Task: estimate the DFT (r2SCAN) result for calcium magnesium aluminum phosphide (Ca2Mg7Al3P9) (#173).
Answer: unit cell volume 886.6 Å³ and number of formula units Z 2

Q: What does r²SCAN+rVV10 give for barium nickel silicide (BaNiSi) (#129)?
A: The volume of the unit cell (6 atoms) is 159.1 Å³ and the volume per atom is 26.51 Å³.

Q: What does r²SCAN+rVV10 give for CsCuTeS7 (#5)?
A: The volume of the conventional unit cell is 1124 Å³, the number of atoms in the cell is 40 and the volume per atom is 28.09 Å³.

Task: estimate the hybrid DFT (HSE06) result for Sc3MgO (Pm-3m).
Answer: unit cell volume (5 atoms) 89.65 Å³

Q: What does DFT (r2SCAN) give for NbSn2 intermetallic (#180)?
A: The unit cell volume is 186.4 Å³, the number of formula units Z is 3 and the volume per atom is 20.71 Å³.

Q: What does DFT (r2SCAN) give for potassium lithium magnesium telluride (KLiMgTe2) (#14)?
A: The unit-cell volume (20 atoms) is 632.8 Å³.

Q: What does HSE06+D3 give for TeAsI (#156)?
A: The cell volume is 95.24 Å³ and the number of formula units Z is 1.

Task: estimate the DFT (PBEsol) result for LiAlSi (F-43m).
Answer: unit-cell volume (12 atoms) 205.4 Å³ and volume per atom 17.12 Å³

Q: What does DFT (r2SCAN) give for MgScN2 (R-3m)?
A: The volume of the unit cell (hexagonal axes, Z = 3) is 132.5 Å³.

Q: What does DFT (PBEsol) give for lithium gallium disulfide (LiGaS2) (#4)?
A: The volume of the unit cell (16 atoms) is 324.8 Å³.

Q: What does DFT (r2SCAN) give for palladium platinum germanide (PdPtGe) (#129)?
A: The conventional cell volume is 95.29 Å³ and the number of atoms in the cell is 6.

Q: What does RPBE give for delta-hafnium(III) nitride?
A: The unit cell volume (Z = 4) is 96.07 Å³.

Task: estimate the DFT (r2SCAN) result for holmium technetium silicide (HoTcSi) (#62).
Answer: conventional cell volume (12 atoms) 215.9 Å³

Task: estimate the DFT (PBEsol) result for In (I-43d).
Answer: unit cell volume 308.9 Å³, number of atoms in the cell 12 and volume per atom 25.74 Å³

Task: estimate the PBE0 result for CsRbLi2Sn2S4 (#8) (remark: doubtful: it relaxed to a cell whose proportions differ from the given one's by over 8%).
Answer: cell volume 590.2 Å³ and number of formula units Z 2

Q: What does SevenNet-0 (machine-learned potential) give for thallium lead bromide (TlPbBr3) (#62)?
A: The cell volume (20 atoms) is 717.0 Å³ and the volume per atom is 35.85 Å³.